Simulation summary

r2SCAN+U gives Co3(AsO4)2 [P2_1/c] a mean Bader basin volume (Co) of 10.0 Å³, a mean Bader basin volume (As) of 7.6 Å³ and a mean Bader basin volume (O) of 13.7 Å³.
r2SCAN+rVV10 predicts that C6H4BrNO [P2_1/c] has a mean Bader basin volume (C) of 9.7 Å³, a mean Bader basin volume (H) of 5.9 Å³, a mean Bader basin volume (O) of 17.5 Å³, a mean Bader basin volume (N) of 14.6 Å³ and a mean Bader basin volume (Br) of 36.1 Å³.
r2SCAN+U predicts that NiCr3P6Te2O24 [P1] has a mean Bader basin volume (Ni) of 8.9 Å³, a mean Bader basin volume (Cr) of 7.7 Å³, a mean Bader basin volume (P) of 2.9 Å³, a mean Bader basin volume (Te) of 20.0 Å³ and a mean Bader basin volume (O) of 15.0 Å³.
r²SCAN gives CoNiIr4 [Cmc2_1] a mean Bader basin volume (Co) of 9.6 Å³, a mean Bader basin volume (Ni) of 9.9 Å³ and a mean Bader basin volume (Ir) of 14.9 Å³.
r²SCAN predicts that TaPd12Ga3 [P4/mmm] has a mean Bader basin volume (Ta) of 12.6 Å³, a mean Bader basin volume (Pd) of 15.7 Å³ and a mean Bader basin volume (Ga) of 12.2 Å³.
r2SCAN+U predicts that Li3Ni2PtO6 [C2/m] has a mean Bader basin volume (Li) of 3.0 Å³, a mean Bader basin volume (Ni) of 8.3 Å³, a mean Bader basin volume (Pt) of 11.7 Å³ and a mean Bader basin volume (O) of 11.9 Å³.
r²SCAN gives Ag3SF [P2_1/c] a mean Bader basin volume (Ag) of 18.0 Å³, a mean Bader basin volume (S) of 19.8 Å³ and a mean Bader basin volume (F) of 12.5 Å³.
r2SCAN+rVV10 predicts that CsSnI4 [Cmcm] has a mean Bader basin volume (Cs) of 42.9 Å³, a mean Bader basin volume (Sn) of 20.9 Å³ and a mean Bader basin volume (I) of 51.3 Å³.
r²SCAN predicts that Gd2WO6 [P2_12_12_1] has a mean Bader basin volume (Gd) of 14.5 Å³, a mean Bader basin volume (W) of 8.6 Å³ and a mean Bader basin volume (O) of 13.9 Å³.
r²SCAN predicts that Co4Ga [P-1] has a mean Bader basin volume (Co) of 11.3 Å³ and a mean Bader basin volume (Ga) of 11.8 Å³.
r²SCAN gives BaLaGe [Cmcm] a mean Bader basin volume (Ba) of 34.1 Å³, a mean Bader basin volume (La) of 33.4 Å³ and a mean Bader basin volume (Ge) of 43.5 Å³.
r2SCAN+rVV10 predicts that CsErSe2 [R-3m] has a mean Bader basin volume (Cs) of 36.1 Å³, a mean Bader basin volume (Er) of 15.8 Å³ and a mean Bader basin volume (Se) of 36.4 Å³.
r²SCAN predicts that In6Al7 [R-3m] has a mean Bader basin volume (In) of 24.2 Å³ and a mean Bader basin volume (Al) of 18.1 Å³.
r²SCAN gives Gd2Al [Pnma] a mean Bader basin volume (Gd) of 23.0 Å³ and a mean Bader basin volume (Al) of 35.1 Å³.
r²SCAN predicts that Sr2SnGe [P2_1/m] has a mean Bader basin volume (Sr) of 22.2 Å³, a mean Bader basin volume (Sn) of 43.8 Å³ and a mean Bader basin volume (Ge) of 39.2 Å³.
r²SCAN predicts that Cu2ZrTeSeS [C2/m] has a mean Bader basin volume (Cu) of 14.2 Å³, a mean Bader basin volume (Zr) of 13.9 Å³, a mean Bader basin volume (Te) of 33.3 Å³, a mean Bader basin volume (Se) of 32.7 Å³ and a mean Bader basin volume (S) of 28.9 Å³.